DFT results

r²SCAN run on vanadium platinum carbide (V2PtC) [R-3m] finished: volume-normalized absorption cross section of a small nanosphere in water (400–700 nm) = 12 μm²/μm³, volume-normalized absorption cross section of a small nanosphere in water (700–1350 nm) = 4.1 μm²/μm³
r2SCAN+rVV10 run on C3H4N4 [P-1] finished: C 2p orbital occupancy per atom = 2.3, centre of gravity of the occupied C 2p states with respect to the top of the valence band = -5.81 eV, H 1s orbital occupancy per atom = 0.6, centre of gravity of the occupied H 1s states with respect to the top of the valence band = -6.94 eV, N 2p orbital occupancy per atom = 3.5, centre of gravity of the occupied N 2p states with respect to the top of the valence band = -4.53 eV